Simulation summary

orthorhombic hafnium bismuth antimonide Hf4Bi3Sb5 (Fmm2, no. 42) was studied in HSE12s+SOC, where its volume of the unit cell equals 1198 Å³ and its number of formula units Z equals 4.